Within r2SCAN, Sc4Zr3O12 (scandium zirconate) in P-1 is found to have a shear modulus of 79 GPa and a Young's modulus of 209 GPa.

Within HSE06+D3, CuSCN in Pbca is found to have a calculated band gap of 3.74 eV. In the lab, CuSCN (β, R3m) shows an optical gap of 3.6 eV (p-type, absorption edge at 345 nm, diffuse reflectance).

Within r2SCAN, Ni7O8 in Fm-3m is found to have a shear modulus of 95 GPa and a Young's modulus of 244 GPa.

Within r2SCAN, Sr4Y2(Se2)(P2Se6)Se4 in P-1 is found to have a calculated band gap of 1.26 eV.